Computed values

According to r2SCAN, a S interstitial in GaHf3C (space group Cmcm, No. 63) (remark: with one C atom pushed out of its site, with the framework broken) has a binding energy of one added S atom of 0.17 eV.